1. Ac3ThBi4 in Pm-3m: linear response in r²SCAN electron-phonon mass enhancement parameter λ at the r2SCAN level 0.19
2. Sr2Pt2Ag in #71: linear response in r²SCAN electron-phonon mass enhancement parameter λ at the r2SCAN level 0.23